Simulation summary

Within r2SCAN meta-GGA, rhombohedral As5BGa4 in R3m (-1% uniaxial strain along [11-20]) (remark: without LO-TO splitting) is found to have a highest zone-center phonon of 637 cm⁻¹.
trigonal intermetallic SrCa3Cu4 in P3m1 was studied in r2SCAN+rVV10, where its shear modulus equals 13.3 GPa, its Young's modulus equals 34.7 GPa, its Poisson ratio equals 0.31, its density equals 3.52 g/cm³, its hydrostatic bulk modulus equals 28.6 GPa and its universal anisotropy index equals 0.76.
Within r2SCAN+U+rVV10, Mo(SO4)2 in P-1 is found to have a bulk over shear modulus of 1.60, a longitudinal sound speed of 3.69 km/s, a transverse sound speed of 2.16 km/s, a mean sound speed of 2.39 km/s, a Debye temperature of 303 K and a minimum lattice thermal conductivity of 0.81 W/(m K).
Within r2SCAN meta-GGA, trigonal AlGeO3 in P-31m is found to have a lattice thermal conductivity in its best direction at 300 K by the Boltzmann equation in r2SCAN of 50.64 W/(m K).
amorphous ITZO (Sn:In:Zn = 65:21:14) was studied in r2SCAN+rVV10 (remark: a learned potential made the glass), where its electronic dielectric constant equals 4.34 and its static dielectric constant equals 14.4.
Within MACE-MPA-0 (machine-learned potential), tetragonal intermetallic RhNi2Zn3 in P4/mmm is found to have a lowest optical phonon at the zone centre (negative if imaginary) of 106.4 cm⁻¹.
Ni(001) on TaN(001) (rock salt structure) was studied in r2SCAN+rVV10, where its spacing equals 2.01 Å.
Hf2Ni4AlSi3 in P-4m2 was studied in r2SCAN meta-GGA, where its bulk modulus equals 184 GPa.
Within DFT (PBEsol), the hexagonal intermetallic Cu5Al (10-10) surface in P-62m (15.3 Å film) is found to have a work function of 4.49 eV.
Within HSE03, a neutral Si-on-Cu antisite (Si_Cu) (6-fold site) in tetragonal CaCu6Si2 (calcium copper silicide) in P4/mmm (36-atom cell) is found to have a density of states within about 0.4 eV of the Fermi level of 0.245 states/eV per atom.
Within r2SCAN meta-GGA, monoclinic Sr3Au3Si (strontium gold silicide) in C2/m is found to have a states at Fermi level with spin-orbit coupling of 0.45 per eV per atom.
Within r2SCAN+U, monoclinic Pb2CoPuO6 (lead cobalt plutonium oxide) in C2/m is found to have a sizes of spin moments (with spin-orbit coupling, Co) of 2.55 μB, a sizes of spin moments (with spin-orbit coupling, Pu) of 1.98 μB and a net spin moment (with spin-orbit coupling) of 4.88 μB per formula unit.
Within DD-RSH-CAM with spin-orbit coupling, Ga2PSe in P3m1 is found to have a calculated excess of the least direct gap over the band gap by DD-RSH-CAM of 0.00 eV.
Within HSE06 hybrid DFT, La4Tc3O12 in R-3 is found to have a largest atomic moment of 1.64 μB, a magnetisation of 0.00 T and a lead of parallel spins over the best other order of -116 meV per magnetic atom.
Ni3Pt in Pmmm was studied in r2SCAN meta-GGA, where its shear modulus equals 93 GPa and its Young's modulus equals 245 GPa.
Within r2SCAN meta-GGA, monoclinic As4Hf2NiPd3Ti in Pm is found to have a mean Bader charge (Hf) of 1.75 e, a mean Bader charge (Ti) of 1.44 e, a mean Bader charge (Ni) of -0.14 e, a mean Bader charge (Pd) of -0.46 e and a mean Bader charge (As) of -0.85 e.